Simulation summary

r²SCAN+U shifted to the HSE06 gap run on triclinic MnO7P2 in P-1 finished: index of refraction at 589 nm along a principal axis tilted 30° from b = 1.89, 589 nm refractive index for polarization 53° off the c-axis = 1.98, refractive index at 589 nm in a direction 13° from the a axis = 1.99